{"formula": "dimerized surface with HS–Si–Si(O)(O)–Cl units at an applied strain of −0.5%", "xc": "r2SCAN ΔSCF with a full core hole", "Si 2p core-level shift of the left atom [eV]": 0.76}
{"formula": "H₃C–Si–CH₂–Si–CH₃ surface dimer under +1% strain", "xc": "Quantum ESPRESSO (PBE, equivalent core)", "Si 2p core-level shift of the left atom [eV]": 0.48, "Si 2p binding energy shift of the right atom [eV]": 0.48}
{"formula": "F–Si(O)(O)–Si–H dimers at −1% strain", "xc": "VASP (PBE, initial state)", "Si 2p core-level shift of the left atom [eV]": 1.71, "Si 2p binding energy shift of the right atom [eV]": -0.08}
{"formula": "mixed FSi–SiH dimer structure (ε = −1.6%)", "xc": "r2SCAN ΔSCF with a full core hole", "Si 2p core-level shift of the left atom [eV]": 1.03, "Si 2p binding energy shift of the right atom [eV]": 0.20}